DFT results

[GW (G0W0 from r²SCAN)] CdI2-type magnesium dichloride: computed band gap = 8.7 eV [lab value: MgCl2 (R-3m): band gap 9.2 eV]
[r²SCAN] orthorhombic Gd1 O3 Y1 (space group Pnma): computed band gap = 4.7 eV
[GGA-PBEsol] V3MoSi2 (space group Cmmm) (remark: without LO-TO splitting): highest zone-center phonon = 388 cm-1
[r²SCAN+rVV10] monoclinic Ge1 Pb2 S4 (space group P2_1/c): energy above hull = 0.0 meV/atom, cohesive energy = 3.81 eV/atom, density = 5.72 g/cm³, formation energy with spin-orbit coupling = -0.516 eV/atom
[r²SCAN] rhombohedral Ca1 Cu4 Y3 (space group R-3m): field gradient Vzz (Ca) = -0.02 ×10²¹ V/m²
[r²SCAN] orthorhombic Ge1 Na2 S5 Ti1 (space group Cmc2_1): energy above hull = 32 meV/atom, cohesive energy = 3.97 eV/atom, density = 2.82 g/cm³
[r²SCAN] orthorhombic Co1 Fe1 P2 (space group Pmn2_1): field gradient Vzz (Fe) = 1.70 ×10²¹ V/m², field gradient's asymmetry (Fe) = 0.89, field gradient Vzz (Co) = 1.25 ×10²¹ V/m², field gradient's asymmetry (Co) = 0.72, quadrupole coupling size (Co) = 12.7 MHz, highest NQR line (Co) = 2.57 MHz
[GW (G0W0 from r²SCAN)] chalcopyrite zinc tin nitride: quasiparticle weight at valence top = 0.70, quasiparticle weight at conduction bottom = 0.73
[r²SCAN] TaNb5Ru4 (space group C2/m): mean Bader charge (Ta) = 0.91 e, mean Bader charge (Nb) = 0.81 e, mean Bader charge (Ru) = -1.24 e
[r²SCAN+U+rVV10] monoclinic Br4 In1 K1 Mn1 (space group P2_1/m): distance to the next valence band of its spin = 0.01 eV
[r²SCAN] tetragonal In1 P1 S4 (space group I-4): field gradient Vzz (In) = 6.24 ×10²¹ V/m², field gradient's asymmetry (In) = 0.00, quadrupole coupling size (In) = 117 MHz, highest NQR line (In) = 19.4 MHz, field gradient Vzz (P) = 0.30 ×10²¹ V/m², field gradient's asymmetry (P) = 0.00
[r²SCAN] tetragonal Fe2 Rh3 Zn1 (space group P4/mmm) (remark: metallic, and in good metals electrons carry most of the heat): bulk over shear modulus = 2.06, longitudinal sound speed = 5.87 km/s, transverse sound speed = 3.18 km/s, mean sound speed = 3.55 km/s, Debye temperature = 445 K, minimum lattice thermal conductivity = 1.2 W/(m K)